DFT results

Na4MnO4 (P-1, triclinic) / r²SCAN (remark: the magnetic order is undecided) / net magnetic moment 3.00 μB per formula unit
Cr2AsTe6 (P-31m, trigonal) / r2SCAN+rVV10 (remark: other calculations of this phase find no net moment) / net magnetic moment 4.38 μB per formula unit
Li2MnRhO6 (C2, monoclinic) / r²SCAN / net magnetic moment 0.00 μB per formula unit
NiAs-type NiPb / r²SCAN / net magnetic moment 0.00 μB per formula unit